Sb<sub>3</sub>SmV (Pbcm, no. 57) by r2SCAN+DMFT at 600 K with a fixed double counting (remark: 4f levels left out) => relative DMFT spectral weight of the magnetic ions at the poorer gap edge (taken as 0 for no gap or a gap set by a wide band) 0.00 %, electronic heat capacity coefficient by DMFT 22.85 mJ/(mol K²)